K2NiFe(CN)6 (Fm-3m) / DFT (r2SCAN) / log moment slope with log volume: -0.24 / hydrostatic bulk modulus: 64.8 GPa
CrZr3S6 (R-3) / DFT (r2SCAN) / log moment slope with log volume: 0.63 / hydrostatic bulk modulus: 55.3 GPa
tetragonal AuCo2MnN (#123) / DFT (r2SCAN) / log moment slope with log volume: 0.66 / hydrostatic bulk modulus: 186 GPa
tetragonal Fe2Hf3Ni (#123) / DFT (r2SCAN) / log moment slope with log volume: 2.64 / hydrostatic bulk modulus: 153 GPa